## LiBSiO4 (I-4), +1.6% biaxial strain in the (001) plane
PET-OMAD-S (machine-learned potential) results
average lattice thermal conductivity at room temperature: 16.33 W/m·K
in-plane (⊥ c) lattice thermal conductivity at room temperature: 17.64 W/m·K
lattice contribution to the c-axis thermal conductivity at room temperature: 13.73 W/m·K
κ_l,avg (300 K, no isotope scattering): 16.60 W/m·K

## Eu3SbBr3 (Pm-3m)
DFT-r2SCAN results
density ρ: 5.39 g/cm3
energy above the convex hull of competing phases: 9 meV/atom
E_coh: 3.82 eV atom⁻¹
DOS at the Fermi level: 0.03 per eV per atom

## TiNbAs2 (P6_3mc)
the learned potential PET-MAD, at its own relaxed structure and not DFT's results
volume after relaxation with a machine learning potential: 17.69 Å^3/atom
MLFF-predicted E_form after MLFF relaxation: -0.819 eV atom⁻¹
ΔE_MLIP vs. competing phases (all phases MLIP-relaxed): 118 meV/atom

## RuCu4Zn2 (R-3m)
DFT-r2SCAN results
formation energy from the elements: 0.01 eV atom⁻¹

## RbBaGdH6 (P-6)
DFT-r2SCAN results
largest local moment: 6.85 μ_B
volume magnetization μ_0M: 0.00 T
min(E_non-FM) − E_FM: -3 meV per magnetic atom

## TiNi2B (Fm-3m)
RPBE results
calculated bandgap: 0.00 eV

## alpha-zirconium, uniaxial [11-20] strain of +2.4%
PW91 results
remark: doubtful
average v_F: 2.860 10⁵ m/s

## Hg3HfCl6 (P-1)
rev-vdW-DF2 results
density ρ: 6.14 g/cm3

## A15 Ta3Au (Pm-3n)
PET-MAD-S 1.6 (machine-learned potential) results
wavenumber of the lowest-lying optical phonon at the Brillouin zone centre (negative if imaginary): 55.53 cm-1

## Sc3Rh2Au (P-3m1)
DFT-PBEsol results
mean density of states in a window of roughly ±0.4 eV centred on E_F: 0.635 states/eV per atom
G_VRH: 40.65 GPa
VRH Young's modulus: 111.1 GPa
maximum zone-centre phonon frequency ω_max of the modelled cell: 254.4 cm-1
ScRh–ScAu mixing energy (Pm-3m endmembers as reference): 53.7 meV/atom
Poisson's ratio ν_H in the Hill approximation: 0.366

## KAlS2 (I-42d)
HSEsol results
volume: 24.5 Å^3/atom

## Ca3P (Pnma)
DFT-r2SCAN results
largest local moment: 0.09 μ_B
volume magnetization μ_0M: 0.09 T
absolute value of the spin polarization at E_F: 92 %
min(E_non-FM) − E_FM: 33 meV per magnetic atom